Computed values

formula & symmetry & method & result \\
\hline
VScO3 & P63/mmc & MACE-MPA-0 (machine-learned potential) & volume of the unit cell (10 atoms) 120.1 Å³ \\
LaPtCu2 & R3m & HSEsol & volume of the unit cell (hexagonal axes, Z = 3) 229.5 Å³ \\
wurtzite aluminium phosphide & - & GFN1-xTB (tight binding) & volume of the unit cell (Z = 2) 86.05 Å³; volume per atom 21.51 Å³ \\
TiTa2Fe2CoAs3 & Imm2 & r²SCAN & volume of the unit cell (Z = 2) 267.8 Å³; volume per atom 14.88 Å³ \\